monoclinic AgScSe<sub>3</sub>Sr (space group P2<sub>1</sub>/m, No. 11); r²SCAN; r²SCAN energy gap without spin-orbit interaction: 0.91 eV
Rb2Pb2Ge2O7 (space group P-3m1); r²SCAN; r²SCAN energy gap without spin-orbit interaction: 3.67 eV
monoclinic Cl<sub>5</sub>Cs<sub>6</sub>F (space group C2/m, No. 12); r²SCAN; r²SCAN energy gap without spin-orbit interaction: 5.57 eV